Computed values

Calculations on CaPt2B [P6222] with DFT-r2SCAN yield a volumetric mass density of 11.27 g/cc, a formation energy ΔEcp relative to the most competing phases of -11 meV per atom, an E_coh of 5.77 eV atom⁻¹ and a N(EF) of 0.41 per eV per atom.

Calculations on LiBaScS₃ [#63] with DFT-r2SCAN yield a volumetric mass density of 3.63 g/cc, a formation energy ΔEcp relative to the most competing phases of 3 meV per atom and an E_coh of 4.91 eV atom⁻¹.